{"compound": "γ-tantalum oxynitride", "system": "O self-interstitial, in the growth limit that most favours this defect", "method": "r2SCAN with HSE06 band edges", "remark": "further charges may be stable", "defect formation energy ΔHD,q (q = -2, EF = EV) [eV]": 8.22}
{"compound": "trigonal Mg8Ti3NbCO7N4", "space_group": "No. 156", "method": "r²SCAN", "photon-energy span of the optically clear window above the lowest-lying plasmon mode [eV]": 0.00, "width of the energy window where the principal components of Re ε differ in sign [eV]": 0.31, "CIELAB chroma": 11, "L* colour parameter": 39, "a* value": 5, "b*": -9}
{"compound": "cubic ScNbRu2", "space_group": "No. 225", "method": "r²SCAN", "real part ε1 of the complex permittivity for 633 nm light": 11, "imaginary part of the dielectric function at 633 nm": 30}
{"compound": "cubic MoFeGe", "space_group": "No. 216", "system": "T/K = 600", "method": "r²SCAN", "median heat-carrier MFP [nm]": 24, "median phonon group velocity (heat-carrying modes) [km s⁻¹]": 3.4, "median lifetime of heat-carrying phonons [ps]": 5.8}
{"compound": "tetragonal BaSr2LaPt", "space_group": "No. 123", "method": "r²SCAN", "plasma energy ħω_p [eV]": 2.27, "r.m.s. Fermi speed [×10⁵ m/s]": 3.41, "resistivity–mean free path product (ρλ) [×10⁻¹⁶ Ω m²]": 34.3, "ωp,min [eV]": 2.15, "maximum plasma frequency [eV]": 2.48, "ρλ product along the best axis [×10⁻¹⁶ Ω m²]": 27.0}
{"compound": "ScTiRh2", "space_group": "P4/mmm", "method": "r²SCAN", "real part ε1 of the complex permittivity for 633 nm light": 0.85, "imaginary part of the dielectric function at 633 nm": 15}
{"compound": "tetragonal Ag3GeS4", "space_group": "No. 121", "method": "HSE06", "density of states within about 0.2 eV of the Fermi energy [states/eV per atom]": 0.695, "Voigt–Reuss–Hill shear modulus [GPa]": 13.60, "Hill-averaged Young's modulus [GPa]": 37.82, "elastic stiffness constant C11 [GPa]": 66.47, "elastic stiffness constant C12 [GPa]": 56.36, "elastic stiffness constant C13 [GPa]": 50.09}
{"compound": "C11H20Cl3GaN2", "space_group": "P-1", "method": "r2SCAN+rVV10", "energy separation ΔE to the next valence band [eV]": 0.01}
{"compound": "YPtP", "space_group": "P-6m2", "method": "r²SCAN", "average linear thermal expansion coefficient at 1000 K [ppm/K]": 9.8, "average linear thermal expansion coefficient at 1300 K [ppm/K]": 9.9}
{"compound": "Sr2VO4Cl", "space_group": "Pbcm", "method": "r²SCAN", "minimum vanadium–oxygen bond distance d_min [Å]": 1.71, "minimum strontium–oxygen bond distance d_min [Å]": 2.53, "minimum strontium–chlorine bond distance d_min [Å]": 2.97}
{"compound": "monoclinic Mg2SnCdSe4", "space_group": "No. 12", "method": "PET-OMat-S+D3(BJ) (machine-learned potential)", "compression modulus [GPa]": 63}
{"compound": "Sc4CoCu3", "space_group": "P4/mmm", "method": "vdW-DF2", "cell volume per atom [A^3/atom]": 18}